First-principles data

DFT-r2SCAN predicts that Li2CaPaSe4 (No. 119) has a unit-cell volume of 389.6 Å³, a number of formula units Z of 2 and a volume per atom of 24.35 Å³.
DFT-PBEsol predicts that full-Heusler VCo2Ga has a volume of the conventional unit cell (16 atoms) of 183.6 Å³.
DFT (LDA) predicts that Hf2ZrV3N6 (No. 189) has a cell volume (12 atoms) of 118.5 Å³.
DFT-r2SCAN gives LaNi2SbAs (P4/nmm) a volume of the conventional unit cell of 187.0 Å³ and a number of formula units Z of 2.
DFT-r2SCAN predicts that Ru9Pt8Cu6Au4 (No. 8) has a unit cell volume of 771.7 Å³, a number of formula units Z of 2 and a volume per atom of 14.29 Å³.
MACE-MPA-0 (machine-learned potential) predicts that Sn4SSeTe2 (Pm) (remark: doubtful: it relaxed to a cell whose proportions differ from the given one's by over 8%) has a cell volume of 247.3 Å³ and a number of formula units Z of 1.
GFN1-xTB (tight binding) gives TiMo2S8 (P-3m1) a unit cell volume (Z = 1) of 247.7 Å³ and a volume per atom of 22.52 Å³.
DFT-r2SCAN predicts that InBr (No. 225) has a unit-cell volume (8 atoms) of 291.0 Å³.